First-principles data

Q: What does HSEsol give for orthorhombic Ti4SnN2O (space group Amm2)?
A: The conventional cell volume (Z = 2) is 185.2 Å³.

Q: What does B3LYP give for tetragonal Mn3Ta2O8 (space group I41/a)?
A: The conventional cell volume (Z = 8) is 1282 Å³ and the volume per atom is 12.33 Å³.